Crystal; Space group; Theory; Volume of the unit cell (hexagonal axes) [Å³]; Number of formula units Z; Volume per atom [Å³]
RbPbBr3; R-3c; mBEEF; 1196; 6; 39.86